Simulation summary

MnGe (P6/mmm), magnetic ordering: ferromagnetic | r2SCAN+rVV10 | atomic volume: 15.0 A^3/atom